DFT results

At the DFT (PBEsol) level, ZnH2CdO2Cl2 [P3m1] shows a conventional cell volume of 109.2 Å³, a number of atoms in the cell of 8 and a volume per atom of 13.65 Å³.
At the DFT (PBE) level, K2ClBr [P4/mmm] shows a unit-cell volume of 122.3 Å³, a number of atoms in the cell of 4 and a volume per atom of 30.59 Å³.